Within r²SCAN, the C(i) defect in monoclinic silicon dioxide in C2/m is found to have a binding energy of an extra carbon atom to the host lattice of -7.09 eV, a change in cell volume induced by one extra carbon atom of -12.4 Å3 and a ΔM_tot of the cell on adding one C atom of 2 μB.